Simulation summary

PBEsol run on Cr2MoRh6Pt3 (C2/m) finished: cell volume per atom = 13.8 Å3/atom
r2SCAN+rVV10 run on GaP(110) [F-43m] covered by NaYS2(10-14) [R-3m] finished: W_sep = 0.662 J/m2, smallest cross-interface atomic separation = 2.46 angstrom, interface dipole = -1.22 eV
r2SCAN run on BaLaPd2P2 (P-3m1) finished: E_form = -1.29 eV per atom
r2SCAN+U+rVV10 run on CsPuVCl6 (P312) finished: convex hull distance ΔE_hull = 80 meV atom⁻¹, mass density = 3.50 g/cm^3
r2SCAN+U shifted to the HSE06 gap run on Bi2MnTiO6 (R3) finished: n∞ = 2.40, ε∞ = 5.76, refractive index at 589 nm = 2.52, double refraction at long wavelengths = 0.101, birefringence (λ = 589 nm) = 0.129, Abbe number Vd = 15
r2SCAN shifted to the HSE06 gap run on Sr2MnS2F2 (P-4m2) finished: n∞ = 2.00, ε∞ = 4.00, refractive index at 589 nm = 2.07, double refraction at long wavelengths = 0.078, birefringence (λ = 589 nm) = 0.104, Abbe number Vd = 19
HSE06 run on V4SiTe4 (Pbam) finished: calculated VBM–CBM gap = 0.21 eV
r2SCAN run on Au4Be3 (R3) finished: mass density = 13.49 g/cm^3, E_coh = 3.65 eV per atom, DOS(EF) = 0.353 per eV per atom
r2SCAN run on Al2(B3O7)(OH) (Pnma) finished: m*h,a = 13 m0, hole effective mass along the c axis = 14 m0, hole eff. mass (b direction) = 24 m0
r2SCAN+rVV10 run on Ga4TeSe3 (P63mc) finished: cell volume per atom = 25.9 Å3/atom
HSE12s run on Ti6ZnSn2 (P-62m) finished: mean density of states in a window of roughly ±0.2 eV centred on EF = 0.738 states/eV per atom
PBEsol run on PdAu4Ag4 (I4/mmm), (100) surface plane, 8.6 Å film finished: γ_surf = 1.35 J/m2
r2SCAN run on Y2CoPt3Si4 (P-4m2) finished: Fermi-level DOS projected onto Y 4d orbitals (per eV per Y atom) = 0.60, Fermi-level DOS projected onto Co 3d orbitals (per eV per Co atom) = 0.59, Fermi-level DOS projected onto Pt 5d orbitals (per eV per Pt atom) = 0.17, Fermi-level DOS projected onto Si 3p orbitals (per eV per Si atom) = 0.27
HSE06 + spin-orbit coupling run on CdTe, valence-band holes finished: thermopower S with 1e+18 carriers/cm³ at room temperature = 463 uV/K, thermopower S with 1e+19 carriers/cm³ at room temperature = 269 uV/K, thermopower S with 1e+20 carriers/cm³ at room temperature = 104 uV/K, thermopower S with 1e+21 carriers/cm³ at room temperature = 30 uV/K
PET-MAD-S 1.6 (machine-learned potential) run on La3Cu (Pnma), -0.75% biaxial strain in the (001) plane finished: total energy per atom referenced to zero strain = 0.478 meV atom⁻¹, direction-averaged in-plane stress σip (positive for tension) = -0.344 GPa
r2SCAN run on Sr2Au3In4 (P-62m) finished: mass density = 8.98 g/cm^3, energy relative to competing phases = -10 meV atom⁻¹, E_coh = 3.25 eV per atom, DOS(EF) = 0.40 per eV per atom
r2SCAN run on Ge, Bi_Ge–Si_Ge finished: lowest energy found at a separation of 4.01 Å relative to the nearest-neighbor pair (charge state +1) = -0.04 eV, lowest energy found at a separation of 4.71 Å relative to the nearest-neighbor pair (charge state +1) = -0.03 eV, lowest energy found at a separation of 5.68 Å relative to the nearest-neighbor pair (charge state +1) = -0.04 eV
r2SCAN+rVV10 run on LiInUSe3 (P2_1/m) finished: calculated VBM–CBM gap = 0.58 eV
MS0 run on MgZn2Se2Te (Cm), (010) surface plane, 4.2 Å film finished: calculated minimum vertical band gap = 3.062 eV
r2SCAN run on AgInSn (P4_2/mmc) finished: ρλ figure of merit for c-axis transport = 11.72 10⁻¹⁶ Ω m²
PET-OMat-S (machine-learned potential) run on K3NbSe2Te2 (Fmm2) finished: GH = 6.85 GPa, E_Hill = 17.46 GPa, Poisson's ratio (Voigt–Reuss–Hill average) = 0.275, vL (polycrystal) = 2.538 km/s, shear sound speed (polycrystalline) = 1.414 km/s, ΘD (elastic) = 139.7 K
r2SCAN+U run on NaPuSnCl6 (P-31c) finished: calculated minimum direct band gap = 1.96 eV, bandgap calculated with spin–orbit coupling (SOC) = 1.81 eV
HSEsol run on GeSi6C (R3m) finished: calculated VBM–CBM gap = 0.00 eV
r2SCAN run on Sc4Ga2AlBN8 (P1) finished: conduction-band effective mass = 1.15 m0